compound; symmetry; method; remark; enthalpy of formation [eV/atom]
Y4C3; I-43d; PBEsol; -; -0.30
NiZr2N2; I4/mmm; r2SCAN; -; -1.56
Ir4Zn3In3; P2/m; PET-MAD-S 1.6 (machine-learned potential); -; -0.12
NiCu; Pm-3m; HSE06; doubtful: it includes the strain energy of another functional's geometry; 0.18